Calculations on VRuRhGa [P4mm, No. 99] with r2SCAN yield a total spin moment of 1.15 μB per formula unit.
Calculations on YFeCrO5 [P21/c] with r2SCAN+U yield a magnetic moment per formula unit of 3.00 μB.
Calculations on CaY<sub>5</sub>Mg<sub>4</sub> [P4/mmm, No. 123] with r2SCAN yield a magnetic moment per formula unit of 0.13 μB.
With r2SCAN, we obtain for Sc<sub>4</sub>AsTe<sub>3</sub> [Pm-3m, No. 221] a total spin moment per formula unit of 0.00 μB.
Calculations on Y<sub>5</sub>Cd<sub>4</sub>Al [P4/mmm, No. 123] with r2SCAN yield a total magnetic moment of 0.00 μB/formula unit.
Calculations on MgHfTe3 [R-3] with r2SCAN+rVV10 yield a total magnetic moment per formula unit of 0.00 μB.
Calculations on Li<sub>2</sub>SrGeS<sub>4</sub> [I-42m, No. 121] with HSE06 yield a total magnetic moment of 0.00 μB/formula unit.
With r2SCAN, we obtain for Mn<sub>2</sub>CrGeSe<sub>6</sub> [R3, No. 146] a net moment of 10.32 μB/formula unit.
With AM05, we obtain for Co2FeSi [Fm-3m] a net moment of 5.22 μB/formula unit.
With MS-B86bl, we obtain for CoNi<sub>5</sub> [P-62m, No. 189] a magnetic moment per formula unit of 5.24 μB.
With PBE, we obtain for CsFeSi<sub>2</sub>O<sub>6</sub> [Fdd2, No. 43] a magnetic moment of 0.00 μB per formula unit.
Calculations on YFe2GaC [Cmcm] with r2SCAN yield a magnetic moment of 0.00 μB/formula unit.